Simulation summary

r2SCAN+D3(BJ) gives GaBi3Se6 (R3m) (with the lattice vectors of Bi3InSe6) a mean distance to the nearest neighbour of 2.822 Å and a mean distance from the Ga site to its 6 nearest neighbours of 2.747 Å.
GGA-PBEsol gives SiC (P3m1) (+2% biaxial strain parallel to (11-20), zero out-of-plane strain) a mean distance to the nearest neighbour of 1.903 Å, a shortest distance from Si to its first shell of neighbours of 1.902 Å and a longest distance from Si to its first shell of neighbours of 1.928 Å.